Ta6MoCr [I4/mmm] by r²SCAN -> energy above hull 56 meV/atom, cohesive energy 7.12 eV/atom, states at Fermi level 0.98 per eV per atom, unenhanced Sommerfeld coefficient 18.40 mJ/(mol K²), density 15.07 g/cm³, formation energy with spin-orbit coupling -0.016 eV/atom
CaNiPtGe2 [I-4m2] by r²SCAN -> energy above hull 36 meV/atom, cohesive energy 4.70 eV/atom, states at Fermi level 0.57 per eV per atom, unenhanced Sommerfeld coefficient 6.75 mJ/(mol K²), density 8.26 g/cm³, formation energy with spin-orbit coupling -0.658 eV/atom
SrGe2 [P-3m1] by r2SCAN, harmonic, at constant volume -> harmonic heat capacity at 298 K by r2SCAN 71.7 J/(mol K)
NbZrInC [P-3m1] by PBEsol+DMFT -> electronic heat capacity coefficient γ 2.620 mJ/(mol K²)
CoS2Cl2 [C2/m], (001)-oriented surface, slab thickness = 13.9 Å by PBEsol+DMFT -> electronic heat capacity coefficient γ 18.520 mJ/(mol K²)
melt-quenched amorphous BaO-TeO2 (molar ratio 10:90) by r2SCAN+rVV10 (remark: a learned potential made the glass) -> vibrational entropy at 300 K 3.04 k_B per atom, zero-point energy 59.3 meV/atom
MgHfIrAl [F-43m] by r²SCAN -> vibrational entropy (50 K) 10.8 J/(mol K), vibrational entropy (100 K) 37.2 J/(mol K), vibrational entropy (200 K) 84.8 J/(mol K), vibrational entropy (298 K) 119.6 J/(mol K), vibrational entropy (600 K) 185.6 J/(mol K), vibrational entropy (1000 K) 235.6 J/(mol K)
LaCrC2 [Amm2] by r²SCAN -> energy above hull 85 meV/atom, states at Fermi level 0.34 per eV per atom, unenhanced Sommerfeld coefficient 3.24 mJ/(mol K²), density 6.04 g/cm³
VSe5 [Cmcm] by r2SCAN+rVV10 -> energy above hull 15 meV/atom, cohesive energy 3.49 eV/atom, states at Fermi level 0.02 per eV per atom, unenhanced Sommerfeld coefficient 0.36 mJ/(mol K²), density 5.17 g/cm³
CaSnO3 (calcium stannate) [Cmcm] by GGA-PBEsol -> mean linear thermal expansion coefficient at 300 K 9.370 10⁻⁶/K, mean Grüneisen parameter at 300 K 1.458, heat capacity at constant pressure at 300 K 100.50 J/(mol K), entropy at 298.15 K 97.60 J/(mol K); vs experimental value: CaSnO3 (Pnma): standard entropy = 83.7 J/(mol K) (298 K)
Mn2GaCr3S8 [R-3m] by r²SCAN -> isochoric heat capacity (50 K) 50 J/(mol K), isochoric heat capacity (100 K) 154 J/(mol K), isochoric heat capacity (200 K) 272 J/(mol K), isochoric heat capacity (298 K) 309 J/(mol K), isochoric heat capacity (600 K) 339 J/(mol K), isochoric heat capacity (1000 K) 346 J/(mol K)
Ca5YZn6 [Cmmm] by r²SCAN -> energy above hull 22 meV/atom, cohesive energy 2.21 eV/atom, states at Fermi level 0.61 per eV per atom, unenhanced Sommerfeld coefficient 17.3 mJ/(mol K²), density 3.93 g/cm³
UHTeI [R3m] by r2SCAN+rVV10 -> energy above hull 6 meV/atom, cohesive energy 3.99 eV/atom, states at Fermi level 0.08 per eV per atom, unenhanced Sommerfeld coefficient 0.76 mJ/(mol K²), density 7.87 g/cm³, formation energy with spin-orbit coupling -0.915 eV/atom
LaPt2Zn9 [I41/amd] by r²SCAN -> energy above hull 0.0 meV/atom, cohesive energy 2.87 eV/atom, states at Fermi level 0.46 per eV per atom, unenhanced Sommerfeld coefficient 13.0 mJ/(mol K²), density 9.63 g/cm³, formation energy with spin-orbit coupling -0.483 eV/atom
C10H8AgN2O10V4 [P-1] by r2SCAN+rVV10 -> energy above hull 188 meV/atom, cohesive energy 5.47 eV/atom, states at Fermi level 0.06 per eV per atom, unenhanced Sommerfeld coefficient 5.2 mJ/(mol K²), density 2.73 g/cm³
Nb2V4Co3N3 [C2/c] by r²SCAN -> energy above hull 78 meV/atom, cohesive energy 5.74 eV/atom, states at Fermi level 0.67 per eV per atom, unenhanced Sommerfeld coefficient 19.0 mJ/(mol K²), density 7.57 g/cm³
Mo2O3 (molybdenum(III) oxide) [R-3c] by r2SCAN, harmonic, at constant volume -> harmonic heat capacity at 298 K by r2SCAN 90.0 J/(mol K)
YTi2Al4 [I4/mmm] by r²SCAN -> energy above hull 26 meV/atom, cohesive energy 4.46 eV/atom, states at Fermi level 0.61 per eV per atom, unenhanced Sommerfeld coefficient 10.08 mJ/(mol K²), density 3.77 g/cm³
Ti5Si3 (pentatitanium trisilicide) [P63/mcm] by r²SCAN -> heat capacity at constant pressure at 300 K 177.6 J/(mol K), specific heat at 300 K 0.550 J/(g K), electrons part of heat capacity 3.2 J/(mol K); vs experimental value: heat capacity = 187 J/(mol K) (298.15 K)
La6SnBi5 [C2/m] by r2SCAN+rVV10 -> energy above hull 50 meV/atom, cohesive energy 4.66 eV/atom, states at Fermi level 0.49 per eV per atom, unenhanced Sommerfeld coefficient 14.0 mJ/(mol K²), density 7.65 g/cm³, formation energy with spin-orbit coupling -1.207 eV/atom
V2Sn3SSe9 [P3m1] by PBEsol+DMFT -> electronic heat capacity coefficient γ 84.50 mJ/(mol K²)
barysilite (Pb8MnSi6O21) by r2SCAN+U -> isochoric heat capacity (50 K) 191 J/(mol K), isochoric heat capacity (100 K) 349 J/(mol K), isochoric heat capacity (200 K) 544 J/(mol K), isochoric heat capacity (298 K) 659 J/(mol K), isochoric heat capacity (600 K) 810 J/(mol K), isochoric heat capacity (1000 K) 864 J/(mol K)
Ti2FeCu [P4/mmm] by PBEsol+DMFT -> electronic heat capacity coefficient γ 11.056 mJ/(mol K²)
PdCuSb2 [P-3m1] by GGA-PBEsol -> entropy at 298.15 K 164.48 J/(mol K)
TmIr3B2 [P6/mmm] by r²SCAN (remark: 4f levels left out) -> energy above hull 5 meV/atom, states at Fermi level 0.28 per eV per atom, unenhanced Sommerfeld coefficient 3.90 mJ/(mol K²), density 16.09 g/cm³, formation energy with spin-orbit coupling -0.751 eV/atom
Mn2WSi [Fm-3m] by r²SCAN -> energy above hull 127 meV/atom, cohesive energy 4.91 eV/atom, states at Fermi level 0.25 per eV per atom, unenhanced Sommerfeld coefficient 2.36 mJ/(mol K²), density 11.25 g/cm³, formation energy with spin-orbit coupling -0.125 eV/atom
TiCo4Cu [F-43m] by PBEsol+DMFT -> electronic heat capacity coefficient γ 71.64 mJ/(mol K²)
Ta2CrCo [Fm-3m] by PBEsol+DMFT -> electronic heat capacity coefficient γ 20.952 mJ/(mol K²)
MgFeTeO6 [P312] by r2SCAN+U -> vibrational entropy (100 K) 29.7 J/(mol K), vibrational entropy (200 K) 90.0 J/(mol K), vibrational entropy (298 K) 147.6 J/(mol K), vibrational entropy (600 K) 278.1 J/(mol K), vibrational entropy (1000 K) 387.0 J/(mol K)
full-Heusler TiMn2Ge [Fm-3m], (110) surface, 4.1 Å film by PBEsol+DMFT -> electronic heat capacity coefficient γ 62.16 mJ/(mol K²)
Ta6NiRh [Pm-3] by r²SCAN -> energy above hull 59 meV/atom, cohesive energy 7.45 eV/atom, states at Fermi level 0.60 per eV per atom, unenhanced Sommerfeld coefficient 11.28 mJ/(mol K²), density 15.6 g/cm³, formation energy with spin-orbit coupling -0.218 eV/atom
Pd2P [Fm-3m] by r²SCAN -> lowest optical phonon at the zone centre (negative if imaginary) 155.0 cm⁻¹, mean linear thermal expansion coefficient at 300 K 13.84 10⁻⁶/K, mean Grüneisen parameter at 300 K 2.711, heat capacity at constant pressure at 300 K 74.37 J/(mol K), entropy at 298.15 K 108.90 J/(mol K)